DFT results

Formula & Symmetry & Method & Remark & Result \\
\hline
C2H6N4O2 & P21/c, No. 14 & MACE-MPA-0+D3(BJ) (machine-learned potential) & doubtful: it relaxed to a cell whose proportions differ from the given one's by over 8% & cell volume 241.1 Å³; number of atoms in the cell 28; volume per atom 8.611 Å³ \\
Cr3VO6 & R3 & r2SCAN+U & - & cell volume (hexagonal axes, Z = 3) 294.9 Å³ \\
CsRbNp2Cu2S6 & Amm2, No. 38 & DFT (PBEsol) & - & cell volume 583.3 Å³; number of atoms in the cell 24; volume per atom 24.30 Å³ \\
BeZn3S3Te & P3m1, No. 156 & DFT (PBEsol) & - & cell volume 159.9 Å³; number of formula units Z 1 \\
ZrMoC2 & R3m & hybrid DFT (HSE06) & - & cell volume (hexagonal axes) 341.0 Å³; number of atoms in the cell 24 \\
NaCl-type yttrium monoselenide & - & DFT (r2SCAN) & - & cell volume (8 atoms) 191.0 Å³ \\
KInO2 & P63/mmc & DFT-LDA & - & cell volume (Z = 2) 111.4 Å³ \\
Hg2ZnBr6 & C222 & r2SCAN+rVV10 & - & cell volume 568.3 Å³; number of formula units Z 2 \\